DFT results

## tetragonal calcium zinc fluoride (CaZnF4) (I4_1/a, no. 88)
hybrid DFT (HSE06) results
calculated least direct gap: 7.76 eV

## trigonal Li2SeBr6 (P-31m, no. 162)
hybrid DFT (HSE06) results
calculated least direct gap: 3.00 eV
calculated band gap with spin-orbit coupling: 2.78 eV
calculated least direct gap with spin-orbit coupling: 2.78 eV

## monoclinic Bi2AlS4I (C2/m, no. 12)
r²SCAN+rVV10 results
calculated least direct gap: 1.90 eV
calculated band gap with spin-orbit coupling: 1.21 eV

## triclinic C24H26N4S2 (P-1, no. 2)
hybrid DFT (HSE06) results
calculated least direct gap: 2.84 eV
calculated band gap with spin-orbit coupling: 2.61 eV

## monoclinic Mn3Ge2O10 (Cm, no. 8)
DFT (r2SCAN) results
calculated least direct gap: 1.81 eV

## NF3·HF (Cm)
hybrid DFT (HSE06) results
calculated least direct gap: 8.22 eV

## monoclinic yttrium tantalum nitride (YTaN3) (P2_1/c, no. 14)
hybrid DFT (HSE06) results
calculated least direct gap: 2.20 eV
calculated band gap with spin-orbit coupling: 2.21 eV

## monoclinic magnesium manganese scandium nitride (Mg3MnScN4) (P2/c, no. 13)
DFT (r2SCAN) results
calculated least direct gap: 0.49 eV